Calculated properties

With r2SCAN+rVV10, we obtain for WSeS [P-3m1] (temperature: 300) an average LTC at room temperature excluding isotope scattering, from r2SCAN Boltzmann transport calculations of 88.70 W/(m K), a Γ_4ph/Γ_total of heat-carrying phonons at room temperature (r2SCAN, BTE) of 4.4 % and a phonon mean free path at 50% cumulative lattice thermal conductivity at room temperature (BTE, r2SCAN) of 285.4 nm.